When Gd-155 Moessbauer spectrometry of GdCuOTe (No. 129) is calculated with r2SCAN meta-GGA, the isomer shift δ at the Gd site referred to a source embedded in SmPd3 is 0.55 mm/s, the quadrupolar coupling constant at the Gd nucleus is 7.20 mm/s, the gadolinium electric field gradient (Vzz) is 16.4 ×10²¹ V/m² and the asymmetry parameter of the electric field gradient at Gd is 0.00. When Gd-155 Moessbauer spectrometry of Na3GdCl6 (No. 146) is calculated with r²SCAN+rVV10, the isomer shift δ at the Gd site referred to a source embedded in SmPd3 is 0.52 mm/s, the quadrupolar coupling constant at the Gd nucleus is 0.29 mm/s, the gadolinium electric field gradient (Vzz) is 0.65 ×10²¹ V/m² and the asymmetry parameter of the electric field gradient at Gd is 0.00.